TiWC₂ (P6₃/mmc), spin-orbit: if heavy / the Boltzmann equation for a metal (r2SCAN, scaled by Ziman's formula, with PBEsol's spin-orbit correction) / phonon-limited resistivity at 77 K by Ziman's formula in r2SCAN, with any correction for spin-orbit coupling 2.32 μΩ cm
AuCdSb (F4̄3m) / the Boltzmann equation for a metal (r2SCAN, scaled by Ziman's formula, with PBEsol's spin-orbit correction) / phonon-limited resistivity at 77 K by Ziman's formula in r2SCAN, with any correction for spin-orbit coupling 5.75 μΩ cm
B20 RhSn / the Boltzmann equation for a metal (r2SCAN, scaled by Ziman's formula, with PBEsol's spin-orbit correction) / phonon-limited resistivity at 77 K by Ziman's formula in r2SCAN, with any correction for spin-orbit coupling 8.85 μΩ cm